compound & symmetry & case & method & remark & result \\
\hline
orthorhombic CuGeO$_{3}$ & - & - & r2SCAN+U & - & largest spin moment within a sphere 0.73 μB; best other order less best altermagnet -14 meV per magnetic atom \\
iron nickel germanide (Fe$_{4}$NiGe$_{2}$) & R$\bar{3}$m & - & r2SCAN & - & plasma frequency 5.63 eV; rms Fermi velocity 6.60 ×10⁵ m/s; resistivity times mean free path 10.9 ×10⁻¹⁶ Ω m²; lowest plasma frequency 4.92 eV; highest plasma frequency 5.95 eV; resistivity times mean free path along best axis 9.44 ×10⁻¹⁶ Ω m² \\
La3YS6 & R-3 & - & r2SCAN+rVV10 & - & distance to the next valence band 0.00 eV \\
Sc2C & P-3m1 & at 4 GPa & HISS & - & density of states within about 0.2 eV of the Fermi level 0.421 states/eV per atom; mean Fermi velocity 2.904 10⁵ m/s \\
Pa-Ag compound PaAg$_{2}$ & P6/mmm & (11$\bar{2}$2) surface & r2SCAN+rVV10 & - & surface energy 1.72 J/m² \\
bismuth cobalt selenide (BiCoSe) & Pmn2$_{1}$ & - & r2SCAN & - & elastic constant (C11) 148 GPa; elastic constant (C12) 65.5 GPa; elastic constant (C13) 38.4 GPa; elastic constant (C22) 138 GPa; elastic constant (C23) 33.9 GPa; elastic constant (C33) 187 GPa \\
chromium iridium nitride (Cr$_{3}$IrN) & Pm$\bar{3}$m & - & r2SCAN & - & states at Fermi level with spin-orbit coupling 0.61 per eV per atom; cohesive energy with spin-orbit coupling 4.68 eV/atom \\
iron gallium germanide (Fe$_{3}$GaGe$_{2}$) & Cmmm & - & PBEsol & - & density of states within about 0.4 eV of the Fermi level 0.615 states/eV per atom; spin polarisation near the Fermi level -54.46 %; largest spin moment on one atom 1.560 μB \\
SnTeO4 & Pnc2 & - & r2SCAN & - & refractive indices for light polarised (along a) 2.340; refractive indices for light polarised (along b) 2.344; refractive indices for light polarised (along c) 2.166 \\
rutile (TiO$_{2}$) & - & nearest-neighbor F$_\text{O}$–V$_\text{O}$ pair & HSE06 & sensitive to the host's soft mode & net spin moment (charge +1) 2 μB; net spin moment (charge 0) 3 μB \\
Cu$_{2}$OF$_{2}$ & Fddd & - & r2SCAN & - & bulk modulus 39 GPa \\
barium telluride (BaTe$_{3}$) & P$\bar{4}$2$_{1}$m & - & HSE06 & - & theoretical least direct gap 1.59 eV; theoretical band gap with spin-orbit coupling 1.40 eV; density 6.06 g/cm³; energy above competing phases 10 meV/atom \\
rubidium sodium zinc fluoride (Rb$_{2}$NaZnF$_{6}$) & Fm$\bar{3}$m & - & PET-MAD-S 1.6 (machine-learned potential) & - & formation energy -2.68 eV per atom \\
TlFeB$_{2}$O$_{6}$ & R$\bar{3}$ & - & r2SCAN+U & - & bulk modulus 166 GPa \\
InP(111)B/SrZn$_{2}$P$_{2}$(0001) heterointerface & - & - & r2SCAN+rVV10 with HSE06 band edges & - & valence offset (film less substrate) -0.347 eV; conduction offset (film less substrate) -0.411 eV \\
Si0.09375Ge0.90625/Cd0.25Mg0.75S0.75Se0.25 on GaAs(110) & - & - & HSE06 + SOC & - & hole barrier from the first layer into the second 2.49 eV; theoretical first layer's gap 0.745 eV; theoretical second layer's gap 3.32 eV \\
Sn$_{3}$TaS$_{2}$Se$_{6}$ & P3m1 & P = 1.5 GPa & rev-vdW-DF2 & - & density of states within about 0.4 eV of the Fermi level 0.236 states/eV per atom \\
sodium sulfide (Na$_{2}$S$_{3}$) & C2/c & - & HSE06 & - & theoretical band gap 2.11 eV \\
chromium selenide (CrSe) & P4/nmm & - & r2SCAN+rVV10 & - & magnetic moment 0.00 μB per atom \\
Sr-Au-Zn-Al compound Sr$_{2}$Au$_{3}$ZnAl$_{4}$ & P$\bar{4}$m2 & - & r2SCAN & - & colour CIELAB (L*) 84; colour CIELAB (a*) 0.00; colour CIELAB (b*) 4; colour CIELAB (C*) 4 \\
Mg$_{4}$Na$_{2}$Cs$_{2}$SbAs$_{3}$ & I4mm & -1.2% (001) biaxial strain & WC & - & volume 29.6 Å³ per atom \\
AlBC & P-6m2 & - & r2SCAN & - & quadrupole coupling size (B) 3.35 MHz; highest NQR line (B) 1.67 MHz; field gradient Vzz (C) 2.81 ×10²¹ V/m²; field gradient's asymmetry (C) 0.00 \\
NaMgSb & P4/nmm & - & r2SCAN + SOC & - & valence spin splitting 0.00 meV; valence spin splitting coefficient α 0.00 eV Å; conduction spin splitting 0.00 meV; conduction spin splitting coefficient α 0.00 eV Å \\
ZnCd$_{3}$Se$_{2}$Te$_{2}$ & R3m & - & Stillinger-Weber (force field) & - & bulk modulus 49 GPa \\